## ScMgAg (space group Pnma)
r2SCAN results
product of resistivity and electron mean free path along the least favourable axis: 22.5 ×10⁻¹⁶ Ω m²